Calculated properties

Q: What does r2SCAN+rVV10 give for monoclinic AcDyPdTe3 (P21/m) (remark: 4f levels left out)?
A: The E above hull is 13 meV atom⁻¹, the density of states at the Fermi level is 0.02 per eV per atom, the Sommerfeld parameter γ from the bare DOS at E_F is 0.36 mJ/(mol K²), the mass per unit volume is 8.09 g/cm^3 and the E_form (SOC) is -1.497 eV atom⁻¹.